Simulation summary

Calculations on As₂Ca₂Cl₂OTi₂ (space group I4/mmm, No. 139) (-0.75% equibiaxial strain in (001)) with DFT-PBEsol yield a lattice parameter along the a axis of 4.096 Å, a cell length c of 19.73 Å, a mass per unit volume of 4.141 g/cm^3, a nearest-neighbor distance averaged over all atoms of 2.484 Å, a shortest center-to-vertex distance in the As coordination polyhedron of 2.706 Å and a longest As–neighbour distance in the first coordination sphere of 2.706 Å. With r²SCAN + spin-orbit coupling, we obtain for Cl₆CsMgSb (space group P312, No. 149) a spin-orbit-induced spin splitting in the valence band of 14 meV and a SOC-induced conduction-band spin splitting of 480 meV.